- TaSn3S4Te4 in Pm: rev-vdW-DF2 cell volume V 356.9 Å³, number of formula units Z 1
- Ti6N6TeS2 in P-31m, no. 162: DFT (r2SCAN) cell volume V (15 atoms) 192.8 Å³
- BCl3 in P63/m, no. 176: vdW-DF3-opt2 cell volume 194.7 Å³, number of formula units Z 2, volume per atom 24.33 Å³
- Bi2BaO6 in P-31m, no. 162: r2SCAN+rVV10 unit cell volume 154.9 Å³, number of atoms in the cell 9
- NbO2 in C2/m: DFT (r2SCAN) unit cell volume (Z = 6) 206.8 Å³, volume per atom 11.49 Å³
- ordered Cu2Sn0.5Ge0.5 in Cmcm, no. 63: DFT (r2SCAN) unit-cell volume 345.4 Å³, number of atoms in the cell 24
- Al2CuPt2CoTi2 in P-4m2, no. 115: DFT (PBEsol) (remark: not the ground state) volume of the conventional unit cell (8 atoms) 111.5 Å³, volume per atom 13.93 Å³
- Rb2CaSiO4 in I-4: DFT (LDA) cell volume V (Z = 2) 267.4 Å³, volume per atom 16.71 Å³
- PbCdS2 in R-3m: PBE+D3 volume of the unit cell (hexagonal axes) 280.4 Å³, number of formula units Z 3
- half-Heusler PtHfGe in F-43m, no. 216: rSCAN cell volume 230.7 Å³, number of formula units Z 4
- V2BiInO8 in I-4m2, no. 119: DFT (r2SCAN) volume of the conventional unit cell (24 atoms) 317.8 Å³
- CdTlO2Cl in C2/m, no. 12: hybrid DFT (HSE06) conventional cell volume (Z = 4) 362.6 Å³, volume per atom 18.13 Å³